{"compound": "USc2Zr2Pt5", "space_group": "Cmcm", "system": "no spin", "method": "r²SCAN", "volume [Å³/atom]": 19.4}
{"compound": "Cu5Ti2I13", "space_group": "P1", "method": "r2SCAN+rVV10", "volume [Å³/atom]": 30.8}